With HSE06 with spin–orbit coupling, we obtain for holes in ZrP2 (zirconium diphosphide) (#62) a Seebeck coefficient at 300 K (doping 1e+21 per cm³) of -1 μV/K.

With HSE06 with spin–orbit coupling, we obtain for electrons in AgAsSe3F6 (C2/m) a Seebeck coefficient at 300 K (doping 1e+18 per cm³) of -577 μV/K, a Seebeck coefficient at 300 K (doping 1e+19 per cm³) of -380 μV/K, a Seebeck coefficient at 300 K (doping 1e+20 per cm³) of -191 μV/K and a Seebeck coefficient at 300 K (doping 1e+21 per cm³) of -57 μV/K.

Calculations on conduction-band electrons in RbNdTe2 (#166) with r2SCAN with spin–orbit coupling yield a Seebeck coefficient at 300 K (doping 1e+18 per cm³) of -529 μV/K, a Seebeck coefficient at 300 K (doping 1e+19 per cm³) of -332 μV/K, a Seebeck coefficient at 300 K (doping 1e+20 per cm³) of -151 μV/K and a Seebeck coefficient at 300 K (doping 1e+21 per cm³) of -44 μV/K.

With HSE06 with spin–orbit coupling, we obtain for holes in Ca4Sb2S (#122) a Seebeck coefficient at 300 K (doping 1e+18 per cm³) of 374 μV/K, a Seebeck coefficient at 300 K (doping 1e+19 per cm³) of 191 μV/K, a Seebeck coefficient at 300 K (doping 1e+20 per cm³) of 79 μV/K and a Seebeck coefficient at 300 K (doping 1e+21 per cm³) of 26 μV/K.

With HSE06 with spin–orbit coupling, we obtain for electrons in Ba5Bi2O10 (Cc) a Seebeck coefficient at 300 K (doping 1e+18 per cm³) of -435 μV/K, a Seebeck coefficient at 300 K (doping 1e+19 per cm³) of -241 μV/K and a Seebeck coefficient at 300 K (doping 1e+20 per cm³) of -78 μV/K.

With HSE06 with spin–orbit coupling, we obtain for electrons in Ga2GeO4 (Ama2) a Seebeck coefficient at 300 K (doping 1e+18 per cm³) of -609 μV/K, a Seebeck coefficient at 300 K (doping 1e+19 per cm³) of -413 μV/K, a Seebeck coefficient at 300 K (doping 1e+20 per cm³) of -236 μV/K and a Seebeck coefficient at 300 K (doping 1e+21 per cm³) of -106 μV/K.

Calculations on conduction-band electrons in ordered In0.5Ga0.5N (#122) with r2SCAN with spin–orbit coupling (remark: The undoped crystal's own electrons and holes change the coefficient by 10 μV/K or more up to 10¹⁸ per cm³ at 900 K, and the second set's often at heavier doping and lower temperature too. Those values hang on the gap, and on giving electrons and holes the same relaxation time. r2SCAN usually makes a gap too narrow. HSE06 gives these bands a gap of 1.50 eV) yield a Seebeck coefficient at 300 K (doping 1e+18 per cm³) of -193 μV/K and a Seebeck coefficient at 300 K (doping 1e+19 per cm³) of -64 μV/K.

With HSE06 with spin–orbit coupling, we obtain for conduction-band electrons in IrTaO4 (#109) a Seebeck coefficient at 300 K (doping 1e+18 per cm³) of -596 μV/K, a Seebeck coefficient at 300 K (doping 1e+19 per cm³) of -398 μV/K, a Seebeck coefficient at 300 K (doping 1e+20 per cm³) of -207 μV/K and a Seebeck coefficient at 300 K (doping 1e+21 per cm³) of -92 μV/K.

With HSE06 with spin–orbit coupling, we obtain for conduction-band electrons in SrYCuTe3 (#63) a Seebeck coefficient at 300 K (doping 1e+18 per cm³) of -420 μV/K, a Seebeck coefficient at 300 K (doping 1e+19 per cm³) of -228 μV/K and a Seebeck coefficient at 300 K (doping 1e+20 per cm³) of -76 μV/K.

Calculations on holes in Sr2PN3 (Cmce) with HSE06 with spin–orbit coupling yield a Seebeck coefficient at 300 K (doping 1e+18 per cm³) of 532 μV/K, a Seebeck coefficient at 300 K (doping 1e+19 per cm³) of 336 μV/K, a Seebeck coefficient at 300 K (doping 1e+20 per cm³) of 161 μV/K and a Seebeck coefficient at 300 K (doping 1e+21 per cm³) of 59 μV/K.

With HSE06 with spin–orbit coupling, we obtain for holes in BaLaMgSbO6 (#216) a Seebeck coefficient at 300 K (doping 1e+18 per cm³) of 723 μV/K, a Seebeck coefficient at 300 K (doping 1e+19 per cm³) of 525 μV/K, a Seebeck coefficient at 300 K (doping 1e+20 per cm³) of 329 μV/K and a Seebeck coefficient at 300 K (doping 1e+21 per cm³) of 147 μV/K.

Calculations on electrons in Ba3P4 (Fdd2) with r2SCAN with spin–orbit coupling (remark: The undoped crystal's own electrons and holes change the coefficient by 10 μV/K or more up to 10¹⁸ per cm³ at 600 K and up to 10¹⁹ at 900 K, and the second set's often at heavier doping and lower temperature too. Those values hang on the gap, and on giving electrons and holes the same relaxation time. r2SCAN usually makes a gap too narrow. HSE06 gives these bands a gap of 1.09 eV) yield a Seebeck coefficient at 300 K (doping 1e+18 per cm³) of -482 μV/K, a Seebeck coefficient at 300 K (doping 1e+19 per cm³) of -288 μV/K, a Seebeck coefficient at 300 K (doping 1e+20 per cm³) of -133 μV/K and a Seebeck coefficient at 300 K (doping 1e+21 per cm³) of -45 μV/K.

With HSE06 with spin–orbit coupling, we obtain for conduction-band electrons in CaAgVO4 (#62) a Seebeck coefficient at 300 K (doping 1e+18 per cm³) of -588 μV/K, a Seebeck coefficient at 300 K (doping 1e+19 per cm³) of -390 μV/K, a Seebeck coefficient at 300 K (doping 1e+20 per cm³) of -200 μV/K and a Seebeck coefficient at 300 K (doping 1e+21 per cm³) of -55 μV/K.

Calculations on holes in SrLa3MgAlO8 (#38) with HSE06 with spin–orbit coupling yield a Seebeck coefficient at 300 K (doping 1e+18 per cm³) of 694 μV/K, a Seebeck coefficient at 300 K (doping 1e+19 per cm³) of 496 μV/K, a Seebeck coefficient at 300 K (doping 1e+20 per cm³) of 300 μV/K and a Seebeck coefficient at 300 K (doping 1e+21 per cm³) of 116 μV/K.

Calculations on conduction-band electrons in Sr4OF6 (#137) with r2SCAN with spin–orbit coupling yield a Seebeck coefficient at 300 K (doping 1e+18 per cm³) of -418 μV/K, a Seebeck coefficient at 300 K (doping 1e+19 per cm³) of -226 μV/K and a Seebeck coefficient at 300 K (doping 1e+20 per cm³) of -75 μV/K.

With HSE06 with spin–orbit coupling, we obtain for holes in Sr4RhNbO8 (#65) a Seebeck coefficient at 300 K (doping 1e+18 per cm³) of 665 μV/K, a Seebeck coefficient at 300 K (doping 1e+19 per cm³) of 467 μV/K, a Seebeck coefficient at 300 K (doping 1e+20 per cm³) of 270 μV/K and a Seebeck coefficient at 300 K (doping 1e+21 per cm³) of 97 μV/K.